DFT results

We ran PET-OMat-S (machine-learned potential) on orthorhombic ordered Mg0.2Hg0.4Zn0.4S in C2221, orthorhombic and found that its unit cell volume is 933.2 Å³ and its number of atoms in the cell is 40.
When Y2AlO4I in Pbcm is calculated with r²SCAN+rVV10, the unit cell volume is 472.0 Å³, the number of formula units Z is 4 and the volume per atom is 14.75 Å³.
We ran GGA-PBEsol on rhombohedral CaZrO3 (calcium zirconium oxide) in R-3c, rhombohedral and found that its unit cell volume (hexagonal axes) is 390.6 Å³, its number of formula units Z is 6 and its volume per atom is 13.02 Å³.
When tetragonal FeNiIr4Ga2 in P4/mmm, tetragonal is calculated with r²SCAN, the unit cell volume is 107.5 Å³, the number of atoms in the cell is 8 and the volume per atom is 13.44 Å³.
We ran r²SCAN+SOC on tetragonal NbW5Mo4 in P4/mmm, tetragonal and found that its unit cell volume is 159.8 Å³ and its number of atoms in the cell is 10.
We ran r²SCAN on orthorhombic Ba8IrAu3 in C222, orthorhombic and found that its unit cell volume (Z = 2) is 1159 Å³.
We ran r²SCAN+rVV10 on cubic Cs2AgCoF6 in Fm-3m, cubic and found that its unit cell volume (Z = 4) is 635.6 Å³ and its volume per atom is 15.89 Å³.
We ran r²SCAN on zincblende cuprous chloride and found that its unit cell volume is 153.8 Å³ and its number of atoms in the cell is 8.
When LiScPb2O6 in R3 is calculated with r²SCAN+rVV10, the unit cell volume (hexagonal axes) is 371.8 Å³, the number of atoms in the cell is 30 and the volume per atom is 12.39 Å³.
When pyrite-type osmium dioxide is calculated with r²SCAN, the unit cell volume is 116.2 Å³ and the number of atoms in the cell is 12.
We ran rVV10 on Ti3NbO8 in P2/m and found that its unit cell volume is 133.2 Å³ and its number of atoms in the cell is 12.
We ran OFR2 on orthorhombic Zr3PbO in Cmcm, orthorhombic and found that its unit cell volume (Z = 4) is 366.8 Å³ and its volume per atom is 18.34 Å³.